Calculated properties

## monoclinic CrZr2Hf3N6 [P2/m], -1% [100] uniaxial strain
r2SCAN meta-GGA results
net moment: 0.18 μB/atom

## tetragonal Fe2Mn2Ti2GeSi [P-4m2]
r2SCAN meta-GGA results
net moment: 1.15 μB/atom

## tetragonal Cu4Ti3 [I4/mmm], -1.2% (001) biaxial strain
DFT-LDA results
net moment: 0.03 μB/atom

## C4H16Cl4CuN6 [C2/c]
r2SCAN+rVV10 results
net moment: 0.00 μB/atom

## eulytite-type bismuth orthogermanate
r2SCANh results
net moment: 0.00 μB/atom

## InTi5Te8 [C2/m]
r2SCAN+rVV10 results
net moment: 0.30 μB/atom

## monoclinic TiHf2O6 [P2_1/c]
r2SCAN meta-GGA results
net moment: 0.00 μB/atom

## double hexagonal close-packed elemental cerium
r2SCAN meta-GGA results
net moment: 0.00 μB/atom

## tetragonal Sn3Ru4Sc [I4/mmm]
r2SCAN meta-GGA results
net moment: 0.00 μB/atom

## tetragonal PbPt2Pu2 [P4/mbm]
DFT-LDA results
net moment: 2.03 μB/atom

## La2Ir5B4 [Fmmm]
r2SCAN meta-GGA results
net moment: 0.00 μB/atom

## cubic Ga2In6PtO8 [Fm-3m]
r2SCAN meta-GGA results
net moment: 0.00 μB/atom